DFT results

formula & symmetry & functional & computed photodiode band gap [eV] \\
\hline
rhombohedral Bi3InSe6 & R3m & HSE06, with r2SCAN's spin-orbit correction & 0.37 \\